formula, space group, method, ΔE_hull [meV per atom], calculated density [g/cm^3], energy of formation including the spin-orbit interaction [eV per atom]
KFe2I8, C2/m, r2SCAN+U+rVV10, 142, 3.85, -0.402